DFT results

Crystal, Space group, Case, experiment, Functional, Remark, Result
SrCaBi₂O₆, No. 146, "biaxial ε∥ = -2.25%, (10-10) plane", -, r2SCAN+D3(BJ)-ATM, -, mean clamped-ion dielectric constant 4.592; long-wavelength refractive index n∞ averaged over polarisation directions 2.143
Cs₂MoIO₄F₅, No. 36, -, -, r2SCAN, -, per-atom electron population of the occupied O(2p) states 4.8; DOS-weighted average of E − E_VBM over occupied O 2p states -1.76 eV; per-atom electron population of the occupied F(2p) states 5.6; DOS-weighted average of E − E_VBM over occupied F 2p states -2.48 eV
hexagonal Mg₂Ni, -, -, "Debye temperature = 420 K (Ni-site Debye temperature only, from gamma-ray scattering, nuclear resonant photon scattering)", r2SCAN, "metallic, and in good metals electrons carry most of the heat", electronic thermal conductivity LσT at 300 K (Wiedemann–Franz) 38 W/m-K; B/G ratio 2.25; longitudinal wave velocity 5.63 km s⁻¹; transverse speed of sound 2.97 km s⁻¹; Debye sound velocity vD 3.32 km s⁻¹; Debye characteristic temperature 387 K; minimum phonon thermal conductivity 0.98 W/m-K
MgMnTi₂O₆, No. 146, -, -, r2SCAN+U, -, O c-axis RMS displacement at 298 K 0.076 Å; rms thermal displacement of O atoms normal to the c axis at 298 K 0.071 Å
K₄AuHI₂, No. 10, -, -, r2SCAN+rVV10, -, cell volume per atom 36.6 Å³ per atom
Ba₂NbIrO₆, No. 225, -, -, PBEsol, -, calculated min. direct gap 1.296 eV
CaMgLa₂ (110) surface, No. 99, film 10.4 angstroms in thickness, -, r2SCAN+SOC, -, vacuum work function 2.83 eV
MgAs₄, No. 92, holes in the valence band, -, HSE06 + SOC, -, S at carrier concentration 1e+18 cm⁻³ and T = 900 K 742 μV/K; S at carrier concentration 1e+19 cm⁻³ and T = 900 K 547 μV/K; S at carrier concentration 1e+20 cm⁻³ and T = 900 K 350 μV/K; S at carrier concentration 1e+21 cm⁻³ and T = 900 K 156 μV/K
WN(0001) on a Cu₃PSe₄(010) substrate, -, -, -, r2SCAN+rVV10, this method failed a lab check: work of separation, work of separation per unit area 2.73 J/m²
AgTeO4, P21/c, at 600 K, -, r2SCAN, -, median velocity of phonons carrying heat along the best-conducting direction 2.4 km s⁻¹; τ_median of heat carriers along the axis of largest κ 8.2 ps
Y₂Ir₆B, No. 225, -, -, r2SCAN, -, 450 nm reflectance 55 %; 550 nm reflectance 45 %; 633 nm reflectance 47 %; 650 nm reflectance 48 %
Ca₆Ag₂P, No. 14, -, -, r2SCAN, -, N(EF) 0.47 per eV per atom